First-principles data

According to DFT-r2SCAN, Ca2Ag5Ga2 (space group P4/mmm, #123) has an energy above hull (E_hull) of 81 meV atom⁻¹, a cohesive energy (E_coh) of 2.92 eV per atom, a DOS(EF) of 0.45 per eV per atom, an unrenormalized Sommerfeld coefficient γ0 of 9.54 mJ/(mol K²) and a ρ of 6.83 g/cm3. According to r2SCAN+rVV10, Ba2PaSbS6 (space group P4/mmm, #123) has an energy above hull (E_hull) of 87 meV atom⁻¹, a cohesive energy (E_coh) of 4.93 eV per atom, a DOS(EF) of 0.04 per eV per atom, an unrenormalized Sommerfeld coefficient γ0 of 1.0 mJ/(mol K²), a ρ of 4.83 g/cm3 and an E_form (SOC) of -1.682 eV per atom. According to DFT-r2SCAN, SrMgAu (space group P4/nmm, #129) has an energy above hull (E_hull) of 0.0 meV atom⁻¹, a cohesive energy (E_coh) of 2.94 eV per atom, a DOS(EF) of 0.65 per eV per atom, an unrenormalized Sommerfeld coefficient γ0 of 4.59 mJ/(mol K²), a ρ of 6.38 g/cm3 and an E_form (SOC) of -0.644 eV per atom. At the DFT-r2SCAN level, LaPt2In (space group Amm2, #38) shows an energy above hull (E_hull) of 29 meV atom⁻¹, a cohesive energy (E_coh) of 5.42 eV per atom, a DOS(EF) of 0.27 per eV per atom, an unrenormalized Sommerfeld coefficient γ0 of 2.56 mJ/(mol K²), a ρ of 12.1 g/cm3 and an E_form (SOC) of -0.954 eV per atom. According to DFT-r2SCAN, Mg3Ag4 (space group R-3, #148) has an energy above hull (E_hull) of 12 meV atom⁻¹, a cohesive energy (E_coh) of 2.55 eV per atom, a DOS(EF) of 0.26 per eV per atom, an unrenormalized Sommerfeld coefficient γ0 of 4.34 mJ/(mol K²) and a ρ of 6.70 g/cm3. According to DFT-r2SCAN, Mg8Au3Sn2 (space group Cmmm, #65) has an energy above hull (E_hull) of 61 meV atom⁻¹, a cohesive energy (E_coh) of 2.71 eV per atom, a DOS(EF) of 0.23 per eV per atom, an unrenormalized Sommerfeld coefficient γ0 of 7.0 mJ/(mol K²), a ρ of 5.87 g/cm3 and an E_form (SOC) of -0.379 eV per atom. According to DFT-r2SCAN, Y4Mg3 (space group I4/mmm, #139) has an energy above hull (E_hull) of 48 meV atom⁻¹, a cohesive energy (E_coh) of 3.14 eV per atom, a DOS(EF) of 0.64 per eV per atom, an unrenormalized Sommerfeld coefficient γ0 of 10.64 mJ/(mol K²) and a ρ of 3.50 g/cm3. At the DFT-r2SCAN level, CePdAsO (space group P4/nmm, #129) shows an energy above hull (E_hull) of 0.0 meV atom⁻¹, a cohesive energy (E_coh) of 5.48 eV per atom, a DOS(EF) of 0.78 per eV per atom, an unrenormalized Sommerfeld coefficient γ0 of 7.36 mJ/(mol K²) and a ρ of 7.90 g/cm3. According to DFT-r2SCAN, Au14InGe (space group Amm2, #38) has an energy above hull (E_hull) of 50 meV atom⁻¹, a cohesive energy (E_coh) of 3.37 eV per atom, a DOS(EF) of 0.25 per eV per atom, an unrenormalized Sommerfeld coefficient γ0 of 9.4 mJ/(mol K²), a ρ of 17.15 g/cm3 and an E_form (SOC) of 0.017 eV per atom. According to DFT-r2SCAN, Ti2Co3Ge2 (space group R3m, #160) has an energy above hull (E_hull) of 15 meV atom⁻¹, a cohesive energy (E_coh) of 4.99 eV per atom, a DOS(EF) of 0.52 per eV per atom, an unrenormalized Sommerfeld coefficient γ0 of 8.61 mJ/(mol K²) and a ρ of 7.55 g/cm3. According to r2SCAN+rVV10, CsTi2OTe2 (space group P4/mmm) has an energy above hull (E_hull) of 0.0 meV atom⁻¹, a cohesive energy (E_coh) of 4.80 eV per atom, a DOS(EF) of 0.30 per eV per atom, an unrenormalized Sommerfeld coefficient γ0 of 4.20 mJ/(mol K²), a ρ of 5.50 g/cm3 and an E_form (SOC) of -1.715 eV per atom. At the r2SCAN+rVV10 level, KCuUSe4 (space group P21/m, #11) shows an energy above hull (E_hull) of 43 meV atom⁻¹, a cohesive energy (E_coh) of 4.21 eV per atom, a DOS(EF) of 0.20 per eV per atom, an unrenormalized Sommerfeld coefficient γ0 of 3.29 mJ/(mol K²), a ρ of 6.26 g/cm3 and an E_form (SOC) of -1.090 eV per atom.